Computed values

With r²SCAN+rVV10, we obtain for orthorhombic Cu1 S4 Tl2 V1 in Fddd a cell volume of 1530 Å³, a number of atoms in the cell of 64 and a volume per atom of 23.91 Å³.

With HSE, we obtain for tetragonal C1 Ca4 Fe4 N3 P4 in I4mm a volume of the unit cell (32 atoms) of 429.6 Å³.

With r²SCAN, we obtain for 6H-perovskite Ba3SmIr2O9 a conventional cell volume (Z = 2) of 447.6 Å³.

Calculations on cubic Co17 Fe9 Si6 in Fm-3m with r²SCAN yield a conventional cell volume of 1412 Å³ and a number of formula units Z of 4.

Calculations on tetragonal W1 Zr8 in I4/mmm with r²SCAN yield a cell volume of 399.7 Å³ and a number of atoms in the cell of 18.

With GGA-PBEsol, we obtain for tetragonal Ga1 Li1 S2 in I-42d (remark: doubtful: two programs disagree under PBEsol) a unit cell volume (16 atoms) of 322.1 Å³ and a volume per atom of 20.13 Å³.

With BEEF-vdW, we obtain for orthorhombic Al2 Au1 Pd1 in Pmn2_1 a cell volume V of 134.6 Å³, a number of formula units Z of 2 and a volume per atom of 16.83 Å³.

With GGA-PBEsol, we obtain for monoclinic N3 Nb1 Ta1 Ti1 in Cm a unit cell volume (Z = 2) of 123.2 Å³.

With r²SCAN, we obtain for Mg3VRh4 in R-3m a unit cell volume (hexagonal axes) of 343.2 Å³ and a number of formula units Z of 3.

Calculations on Cd2ZnSe2Te in P3m1 with r²SCAN yield a unit-cell volume of 172.4 Å³ and a number of atoms in the cell of 6.

With r²SCAN, we obtain for tetragonal Os2 Si2 Yb1 in I4/mmm a cell volume of 166.3 Å³ and a number of atoms in the cell of 10.

With r²SCAN+D4, we obtain for rhombohedral B1 Te1 in R-3m a volume of the unit cell (hexagonal axes) of 250.4 Å³, a number of formula units Z of 6 and a volume per atom of 20.86 Å³.

With r²SCAN, we obtain for CoNi3Si8 in Cmmm a unit cell volume (Z = 2) of 306.1 Å³.

With HSE, we obtain for tetragonal Co1 Fe5 Pt4 in P4/mmm a conventional cell volume (10 atoms) of 137.8 Å³.

With vdW-DF3-opt1, we obtain for orthorhombic Ag2 Ta3 in Fmmm a unit-cell volume of 345.8 Å³ and a number of atoms in the cell of 20.

Calculations on tetragonal Br1 La1 O1 in P4/nmm with HSEsol yield a unit cell volume of 124.7 Å³ and a number of atoms in the cell of 6.

With GGA-PBEsol, we obtain for Mn3O in P6322 (remark: not the ground state) a volume of the unit cell of 77.69 Å³ and a number of atoms in the cell of 8.

With r²SCAN+SOC, we obtain for HfTa3P2 in I4mm a unit cell volume (12 atoms) of 196.3 Å³ and a volume per atom of 16.36 Å³.

With HSE, we obtain for Hg2CaGe in Fm-3m a unit cell volume (Z = 4) of 375.6 Å³.

With PET-OMat-S (machine-learned potential), we obtain for Co4Ni3 in I4/mmm a volume of the unit cell of 151.2 Å³, a number of atoms in the cell of 14 and a volume per atom of 10.80 Å³.

With GGA-PBEsol, we obtain for Mo10Si6C in P-31m a volume of the conventional unit cell of 230.2 Å³, a number of formula units Z of 1 and a volume per atom of 13.54 Å³.

Calculations on rhombohedral Ge1 Mg1 O3 in R3m with LDA yield a cell volume (hexagonal axes, 15 atoms) of 173.9 Å³ and a volume per atom of 11.59 Å³.

With r²SCAN, we obtain for hexagonal N7 Si4 Ta1 in P6_3mc a cell volume V (Z = 2) of 271.7 Å³.

Calculations on cubic Li2 Sb1 Tl1 in Fm-3m with r²SCANh yield a unit cell volume (16 atoms) of 346.9 Å³.